First-principles data

| formula | symmetry | case | functional | cubic forces at classical thermal displacements percent of harmonic | four phonon percent of heat carrying phonons scattering | tunnelling percent of conductivity |
|---|---|---|---|---|---|---|
| VMo$_{3}$Se$_{8}$ | P$\bar{6}$m2 | at 600 K | r2SCAN+rVV10 | 18 | 4 | 0.00 |
| NaCa$_{2}$Al$_{2}$(PO$_{4}$)$_{2}$(OH)F$_{4}$·2H$_{2}$O | P2$_{1}$/m | at 600 K | r²SCAN | 21 | 13 | 46 |
| Ga4B6O15 | R3 | at 600 K | r²SCAN | 18 | 10 | 17 |
| LaMoN$_{3}$ | R3c | at 600 K | r²SCAN | 20 | 11 | 23 |
| Cs$_{3}$Fe$_{2}$F$_{9}$ | P6$_{3}$/mmc | at 300 K | r2SCAN+U | 26 | 18 | 23 |
| Ni2GeO4 | Fd-3m | at 600 K | r2SCAN+U | 22 | 7 | 4 |
| trigonal Te | P3121 | at 600 K | r2SCAN+rVV10 | 30 | 13 | 7 |
| BaY$_{2}$Te$_{4}$ | Pnma | at 300 K | r2SCAN+rVV10 | 20 | 8 | 10 |
| Cu$_{2}$ZnSnS$_{4}$ | I$\bar{4}$2m | at 300 K | r²SCAN | 21 | 19 | 2 |
| La2ThS5 | Pnma | at 300 K | r²SCAN | 16 | 4 | 10 |
| BiTe | P$\bar{3}$m1 | at 300 K | r2SCAN+rVV10 | 21 | 12 | 8 |
| Sr$_{2}$BiIn$_{3}$O$_{8}$ | R3m | at 300 K | r²SCAN | 18 | 5 | 7 |